Calculated properties

HSE06+D3 gives C₁₂H₆N₂O₂S (space group P2₁/c, No. 14) (at 4 GPa) a longest H–X distance (X = first-shell neighbor) of 1.081 Å and a volumetric change of -16.82 %.